DFT results

With r2SCAN meta-GGA, we obtain for ordered In0.4Ga0.6 (space group R-3m, No. 166) a width of the hyperbolic region of 0.00 eV and an average interband ε₂ between 800 and 2500 nm of 51.

With r2SCAN meta-GGA, we obtain for AgRhMg2 (space group P4/mmm, No. 123) a shear modulus G of 28.9 GPa, an E-modulus of 79.0 GPa, a Poisson ratio of 0.37, a density ρ of 6.70 g/cc, a bulk modulus B of 98.4 GPa and a universal anisotropy index A^U of 16.

Calculations on Ni3AlB (space group P63/mmc) with r2SCAN meta-GGA yield a volume-specific absorption cross-section σ_abs/V of a small sphere in H₂O (400–700 nm) of 21 μm²/μm³ and a volume-specific absorption cross-section σ_abs/V of a small sphere in H₂O (700–1350 nm) of 6.5 μm²/μm³.

With r2SCAN+rVV10, we obtain for UPb2Tl3S6 (space group C2/m, No. 12) an electron occupation of the 6s subshell per thallium atom of 1.9, a barycentre of the filled part of the Tl 6s band referenced to the valence band edge Ev of -4.08 eV, an electron occupation of the 6p subshell per thallium atom of 0.9, an electron occupation of the 6s subshell per lead atom of 1.9, a barycentre of the filled part of the Pb 6s band referenced to the valence band edge Ev of -6.56 eV and an electron occupation of the 6p subshell per lead atom of 1.5.

With r2SCAN+D3(BJ), we obtain for BiMgCaBr (space group R-3m, No. 166) a calculated bandgap of 1.72 eV.

Calculations on ordered BaTe0.5S0.5 (space group P63/mmc, No. 194) (temp. 300 K) with r2SCAN+rVV10 yield a phononic part of the thermal conductivity of 2.6 W/(m K), an isotopically pure lattice thermal conductivity of 2.7 W/(m K), a phonon thermal conductivity κph in grains of size 100 nm of 1.8 W/(m K), a phonon thermal diffusivity of 2.5 mm²/s, a volumetric heat capacity at constant volume of 1.07 MJ/(m³ K) and a heat-capacity-weighted anharmonic linewidth-to-frequency ratio in percent of 2.0.

With HSE06 hybrid DFT, we obtain for C20H24N2O6 (space group P-1) a calculated Eg^dir of 2.95 eV and a calculated electronic band gap Eg with SOC included of 2.86 eV.

Calculations on V2BaK4S8 (space group Ibam, No. 72) with r2SCAN+rVV10 yield an electron density-of-states effective mass of 4.9 m0, a 300 K effective density of conduction-band states NC of 2.7e+20 per cm³, an energy of the next conduction band above the lowest one of 0.01 eV, a hole effective mass mh* of 2.0 m0, a density-of-states mass md* for holes of 3.7 m0 and an effective density of states in the valence band at 300 K of 1.8e+20 per cm³.

Calculations on TiOSe (space group I4/m, No. 87) (temperature: 300) with Boltzmann equation in r2SCAN+rVV10 (remark: without scattering by electrons; metallic, and in good metals electrons carry most of the heat; the lattice part leaves out scattering by electrons, so may be too high) yield a r²SCAN+rVV10 κl,avg at T = 300 K of 3.05 W/(m K), a 300 K lattice thermal conductivity (LTC) in the lowest-κ direction from r2SCAN Boltzmann transport calculations of 2.04 W/(m K) and a ratio of κL in the most conductive direction to that in the least conductive at 300 K (Boltzmann transport, r²SCAN) of 2.49.

With r2SCAN meta-GGA, we obtain for TlRe2Hf3 (space group P4/mmm, No. 123) an electron occupation of the 5d subshell per hafnium atom of 3.0, an EF-referenced center of mass of the occupied Hf 5d partial DOS of -2.41 eV, an electron occupation of the 5d subshell per rhenium atom of 6.1, an EF-referenced center of mass of the occupied Re 5d partial DOS of -2.09 eV, an electron occupation of the 6s subshell per thallium atom of 1.2 and an EF-referenced center of mass of the occupied Tl 6s partial DOS of -7.60 eV.

With r2SCAN+rVV10, we obtain for C5H4Br2S4 (space group P21/c, No. 14) a me* (2° from [10−1]) of 4.5 m0, an effective electron mass in the b direction of 11 m0 and a CB effective mass me* at 20° from the a* direction of 13 m0.

Calculations on holes in Rb2Te5 (space group C2/m, No. 12) with HSE06 + spin-orbit coupling yield a largest ratio of power factor to scattering time at 300 K with a thermopower of at least 100 μV/K in magnitude of 3.0 ×10¹⁰ W/(m K² s).